Computed values

optB88-vdW predicts that AuIn3Sb2Te2 [P-4m2, no. 115] has a conventional cell volume (Z = 1) of 289.5 Å³.

GFN1-xTB (tight binding) gives In5PAs4 [I-4, no. 82] a conventional cell volume of 555.0 Å³, a number of formula units Z of 2 and a volume per atom of 27.75 Å³.

PET-OMat-S (machine-learned potential) gives diniobium nitride [I4_1/amd, no. 141] a conventional cell volume of 167.5 Å³ and a number of atoms in the cell of 12.

GGA-PBE predicts that greenockite (cadmium sulphide) has a conventional cell volume of 105.3 Å³ and a number of atoms in the cell of 4.

r²SCAN gives TiTa5Mo6 [Immm, no. 71] a conventional cell volume of 395.8 Å³ and a number of atoms in the cell of 24.

r2SCAN+D4 predicts that In4AsP3 [Cm] has a conventional cell volume of 418.5 Å³ and a number of formula units Z of 2.

GGA-PBEsol gives Ti2NbVO8 [P2/m] a conventional cell volume of 127.6 Å³ and a number of atoms in the cell of 12.

SevenNet-l3i5 (machine-learned potential) gives Ni4Ag5 [I4/mmm] a conventional cell volume of 271.6 Å³ and a number of atoms in the cell of 18.